Simulation summary

| crystal | space group | system | method | result |
|---|---|---|---|---|
| IrRh5Al6 | C2/m | Zn_Al center (next to 2 Ir and 6 Rh), 1 out of 18 | HSE06 | mean density of states in a window of roughly ±0.4 eV centred on E_F 0.177 states/eV per atom |
| LaIrAl | Pnma | - | optPBE-vdW | mean density of states in a window of roughly ±0.4 eV centred on E_F 0.610 states/eV per atom |
| FeNi2 | P-3m1 | - | LDA | mean density of states in a window of roughly ±0.4 eV centred on E_F 1.187 states/eV per atom; degree of spin polarisation around E_F -33.36 %; maximum spin magnetic moment on a single atom 2.400 Bohr magnetons |
| AlB2-type calcium disilicide | - | - | LDA | mean density of states in a window of roughly ±0.4 eV centred on E_F 0.483 states/eV per atom |
| TaNb2VN4 | P3m1 | - | HSE06 | mean density of states in a window of roughly ±0.4 eV centred on E_F 0.051 states/eV per atom |
| Ba2Au4AlGaGe2 | C222 | - | r2SCAN | mean density of states in a window of roughly ±0.4 eV centred on E_F 0.430 states/eV per atom; maximum zone-centre phonon frequency ω_max of the modelled cell 233.7 cm-1; E_mix (ref. BaAu2GaGe and BaAu2AlGe, both I-4m2) -1.040 meV/atom |
| In3NSb2 | P3m1 | - | HSE06 | mean density of states in a window of roughly ±0.4 eV centred on E_F 0.117 states/eV per atom |
| Fe2AlGe | Fmm2 | ↑↓↑↓ spin stacking of (010) planes | BEEF-vdW | mean density of states in a window of roughly ±0.4 eV centred on E_F 0.907 states/eV per atom; maximum spin magnetic moment on a single atom 0.000 Bohr magnetons |
| VRuTe3 | R-3 | - | r2SCAN | mean density of states in a window of roughly ±0.4 eV centred on E_F 0.686 states/eV per atom; degree of spin polarisation around E_F 33.50 %; Hill-averaged shear modulus G_H 26.40 GPa; modulus of elasticity (Hill average) 68.69 GPa; C11 94.45 GPa; C12 53.43 GPa |
| Ge4Si5C3 | P3m1 | - | GFN1-xTB (tight binding) | mean density of states in a window of roughly ±0.4 eV centred on E_F 0.134 states/eV per atom |
| PdCuZnAl | P4mm | - | r2SCAN | mean density of states in a window of roughly ±0.4 eV centred on E_F 0.259 states/eV per atom |
| MnPd4Pt | C2/m | - | mTASK | mean density of states in a window of roughly ±0.4 eV centred on E_F 0.896 states/eV per atom; maximum spin magnetic moment on a single atom 4.419 Bohr magnetons |